At the DFT-r2SCAN level, Y2ZrZn3 (space group P-3m1) shows a unit cell volume of 126.4 Å³ and a number of atoms in the cell of 6.